Calculated properties

Rb3SF (#127) by r2SCAN+rVV10 -> E_above_hull 18 meV/atom, cohesive energy per atom 3.18 eV/atom, density ρ 3.50 g/cm3
BaLa3Cr3TiO12 (Pmmm) by r2SCAN+U -> E_above_hull 26 meV/atom, density ρ 6.61 g/cm3